{"compound": "Be4ClH7", "space_group": "Pmn21, #31", "method": "r²SCAN", "E_hull [meV/atom]": 29, "cohesive energy [eV per atom]": 2.99, "density [g cm⁻³]": 1.12}